At the r²SCAN level, Ga$_2$AlBAs$_4$ [#160] shows a unit cell volume (hexagonal axes) of 493.0 Å³, a number of formula units Z of 3 and a volume per atom of 20.54 Å³.
According to PET-OMat-S (machine-learned potential), PtSi [#221] has a unit-cell volume of 29.07 Å³ and a number of atoms in the cell of 2.
According to HSE06, RuPS [#14] has a volume of the unit cell (12 atoms) of 175.9 Å³.
According to r2SCAN+rVV10, CdAlSbTe [#160] has a volume of the unit cell (hexagonal axes) of 390.1 Å³ and a number of formula units Z of 3.
According to r²SCAN, Pd48Zn6As [Pmm2] has a conventional cell volume of 823.4 Å³ and a number of formula units Z of 1.
According to MACE-MPA-0 (machine-learned potential), Hf2InC [R-3m] has a unit-cell volume (hexagonal axes, 12 atoms) of 213.7 Å³.
According to r²SCAN, Mn$_5$Co$_2$GaC [#107] has a cell volume of 222.8 Å³ and a number of atoms in the cell of 18.
At the Stillinger-Weber (force field) level, ordered ZnSe$_{0.75}$S$_{0.25}$ [#215] shows a conventional cell volume of 176.7 Å³ and a number of atoms in the cell of 8.
At the PET-OMat-S (machine-learned potential) level, cristobalite-type AlPO$_4$ [#82] shows a cell volume (12 atoms) of 193.3 Å³.
According to r²SCAN, TiWCu$_2$Ge$_4$ [#99] has a unit cell volume of 116.9 Å³ and a number of atoms in the cell of 8.
According to GFN1-xTB (tight binding), TaPt7 [C2/m] has a cell volume V (16 atoms) of 265.5 Å³ and a volume per atom of 16.59 Å³.
According to r²SCAN, RhIr5 [P4/mmm] has a cell volume of 84.72 Å³, a number of formula units Z of 1 and a volume per atom of 14.12 Å³.
According to LDA, MgAg$_2$ [#71] has a cell volume V of 99.56 Å³ and a number of formula units Z of 2.
According to PBE, LaAl$_3$Ge [#107] has a volume of the unit cell (10 atoms) of 209.9 Å³.
At the PBEsol level, Ni3PdSi8 [Pm-3m] shows a unit cell volume (Z = 1) of 165.5 Å³.
At the r2SCAN+rVV10 level, YBi$_4$Te$_7$ [#164] shows a unit cell volume of 418.3 Å³ and a number of formula units Z of 1.
At the MS-PBEl level, TaMo$_2$S$_4$ [#12] shows a volume of the conventional unit cell of 232.4 Å³ and a number of formula units Z of 2.
At the r²SCAN level, In2Al2P3Sb [Pmm2] shows a cell volume V of 200.6 Å³, a number of formula units Z of 1 and a volume per atom of 25.07 Å³.
According to r²SCAN, Ca$_2$HfS$_4$ [#55] has a cell volume V of 316.8 Å³ and a number of atoms in the cell of 14.
At the PBEsol level, Ti$_8$CN$_3$ [#21] shows a unit cell volume of 300.1 Å³ and a number of formula units Z of 2.
According to SCAN, TmN [Fm-3m] has a volume of the unit cell (8 atoms) of 110.2 Å³.
At the PBEsol level, Cs2SrMg2S4 [C2/m] shows a cell volume V of 518.1 Å³ and a number of formula units Z of 2.
According to HSE06, AgInCdSiSe4 [I-4] has a cell volume V of 463.2 Å³ and a number of formula units Z of 2.
At the SCAN level, CaPdRuSiGe [#20] shows a unit cell volume (Z = 4) of 345.2 Å³ and a volume per atom of 17.26 Å³.